formula	symmetry	theory	result
ZrWO5	P-1	r2SCAN+rVV10	volume of the unit cell 851.2 Å³; number of atoms in the cell 70; volume per atom 12.16 Å³
rhombohedral Co1 O3 Sn1	R-3, #148	r2SCAN	volume of the unit cell (hexagonal axes, Z = 6) 340.4 Å³; volume per atom 11.35 Å³
orthorhombic C4 Fe1 Tm2	Ibam, #72	r2SCAN	volume of the unit cell (28 atoms) 343.3 Å³
half-Heusler NbFeSb	-	MS2	volume of the unit cell 204.4 Å³; number of formula units Z 4; volume per atom 17.03 Å³
orthorhombic Pt5 Sc6	Immm, #71	r2SCAN	volume of the unit cell 414.5 Å³; number of atoms in the cell 22; volume per atom 18.84 Å³
alpha-Sc	-	PBE	volume of the unit cell 49.29 Å³; number of atoms in the cell 2
antipolar orthorhombic ZrO2	-	LDA	volume of the unit cell (Z = 8) 261.1 Å³; volume per atom 10.88 Å³
tetragonal Al2 Nb1 Rh1	P4/mmm, #123	revTPSS	volume of the unit cell (4 atoms) 59.37 Å³
Al2PbBr6	R3	optPBE-vdW	volume of the unit cell (hexagonal axes) 942.4 Å³; number of atoms in the cell 27
tetragonal ordered Ge0.75Si0.25	P-4m2, #115	vdW-DF	volume of the unit cell (4 atoms) 98.17 Å³; volume per atom 24.54 Å³
ScB4N5	I-4	HSE06	volume of the unit cell (Z = 2) 142.1 Å³
orthorhombic Ca2 Ge1	Pnma, #62	MS2	volume of the unit cell (Z = 4) 332.2 Å³
cubic Au1 Sc1 Si1	F-43m, #216	r2SCAN	volume of the unit cell 233.2 Å³; number of atoms in the cell 12; volume per atom 19.43 Å³
cubic In3 Zr1	Pm-3m, #221	r2SCAN+rVV10	volume of the unit cell (4 atoms) 88.61 Å³; volume per atom 22.15 Å³
monoclinic Ba3 C4 Co1	C2/m, #12	r2SCAN	volume of the unit cell (Z = 2) 334.4 Å³
β-Mn2V2O7	C2/m	r2SCAN	volume of the unit cell 273.1 Å³; number of atoms in the cell 22